DFT results

[HSE06 + SOC] SSr2Te (R-3m), positive charge carriers (holes): thermopower at 600 K for a doping level of 1e+18 cm⁻³ = 511 μV K⁻¹, thermopower at 600 K for a doping level of 1e+19 cm⁻³ = 316 μV K⁻¹, thermopower at 600 K for a doping level of 1e+20 cm⁻³ = 148 μV K⁻¹, thermopower at 600 K for a doping level of 1e+21 cm⁻³ = 60 μV K⁻¹
[DFT-PBEsol] Pt2Sn5 (R-3m): N(E) within ~0.2 eV of E_F = 0.377 states/eV per atom
[r2SCAN+rVV10] bilayer WCu2Se4: normal stiffness K_n = 54.7 GPa/nm, interlayer shear stiffness = 23.0 GPa/nm, vdW gap between facing atomic planes = 2.60 Å
[DFT-r2SCAN] BGa7N8 (Cm): highest linear electro-optical (Pockels) coefficient = 0.74 pm/V, maximum electro-optic figure of merit n³r = 9.61 pm/V, largest electro-optic n³r normalised to the permittivity along the field = 0.90 pm/V
[DFT-r2SCAN] Al2IrO6 (P42/mnm): per-axis rms displacement of Al atoms from equilibrium at 0 K = 0.043 Å, per-axis rms displacement of Ir atoms from equilibrium at 0 K = 0.023 Å, per-axis rms displacement of O atoms from equilibrium at 0 K = 0.049 Å
[DFT-r2SCAN] CaIn2O4 (Fd-3m): (∂E_g/∂T)_V at room temperature = -0.55 meV/K, band gap ZPR at fixed lattice parameters = -357 meV, explicit electron-phonon contribution to the E_g shift at room temperature (zero-point plus thermal) = -441 meV
[DFT-r2SCAN] SiGe(110)/ScPd3 interface: interfacial energy per unit area (γ_int) = 0.15 J m-2
[MACE-MPA-0 (machine-learned potential)] NiSi2Zr (Cmcm): softest optical mode frequency at q = 0 (negative if unstable) = 85.12 cm⁻¹